YbPd2Si2 [I4/mmm], at the lattice parameters of YbNi2Si2 by MACE-MPA-0 (machine-learned potential) => lowest Γ-point phonon frequency excluding acoustic modes (imaginary reported as negative) 123.7 1/cm
rock-salt ScS, [001] axis strained uniaxially by -2.25% by r²SCAN => lowest Γ-point phonon frequency excluding acoustic modes (imaginary reported as negative) 308.6 1/cm
HfZrCo2As2 [P-4m2], at the lattice parameters of HfZrIr2As2 by PBEsol+U => lowest Γ-point phonon frequency excluding acoustic modes (imaginary reported as negative) 94.45 1/cm
VSi2C3 [P3m1] by PBEsol => lowest Γ-point phonon frequency excluding acoustic modes (imaginary reported as negative) 127.9 1/cm
Fr2SbIBr4 [I4mm] by PBEsol => lowest Γ-point phonon frequency excluding acoustic modes (imaginary reported as negative) 23.23 1/cm, ⟨ε_∞⟩ 3.674, polarization-averaged long-wavelength refractive index 1.917, extraordinary minus ordinary refractive index -0.124
ZrPb2 [Cmcm] by MACE-MPA-0 (machine-learned potential) => lowest Γ-point phonon frequency excluding acoustic modes (imaginary reported as negative) 30.82 1/cm
NbPt [Amm2], +1% uniaxial strain along [001] by PET-MAD-S 1.6 (machine-learned potential) => lowest Γ-point phonon frequency excluding acoustic modes (imaginary reported as negative) 80.16 1/cm
FeAuF6 [R-3] by r²SCAN => lowest Γ-point phonon frequency excluding acoustic modes (imaginary reported as negative) 115.0 1/cm
CdZn3S4 [P-4m2], at the lattice parameters of CdZn3Se4 by PET-MAD-S 1.6 (machine-learned potential) => lowest Γ-point phonon frequency excluding acoustic modes (imaginary reported as negative) 57.79 1/cm
MoAs2 [P-6m2], at the lattice parameters of CrAs2 by BEEF-vdW => lowest Γ-point phonon frequency excluding acoustic modes (imaginary reported as negative) 178.9 1/cm
Rh5Zn [Cmmm] by PBEsol => lowest Γ-point phonon frequency excluding acoustic modes (imaginary reported as negative) 136.0 1/cm
NbAg5 [P4/mmm] by r²SCAN => lowest Γ-point phonon frequency excluding acoustic modes (imaginary reported as negative) 51.68 1/cm